Compound, Case, Functional, "Near-Fermi-level density of states (DOS, window half-width ≈ 0.2 eV) [states/eV per atom]", Spin polarization near EF [%], max. atomic spin moment ms [μB]
CrPI, "sheet, two layers, parallel, P over a hollow", rSCAN, 0.494, 99.88, 2.633